When Cu3Y5 (P4/mmm) is calculated with r2SCAN, the plasma frequency is 3.27 eV, the rms Fermi velocity is 3.27 ×10⁵ m/s, the resistivity times mean free path is 17.1 ×10⁻¹⁶ Ω m², the lowest plasma frequency is 2.05 eV, the highest plasma frequency is 3.73 eV and the resistivity times mean free path along best axis is 13.5 ×10⁻¹⁶ Ω m². When La3SrSe4 (Cmmm) is calculated with r2SCAN+rVV10, the plasma frequency is 4.05 eV, the rms Fermi velocity is 6.14 ×10⁵ m/s, the resistivity times mean free path is 19.3 ×10⁻¹⁶ Ω m², the lowest plasma frequency is 3.84 eV, the highest plasma frequency is 4.36 eV and the resistivity times mean free path along best axis is 17.2 ×10⁻¹⁶ Ω m².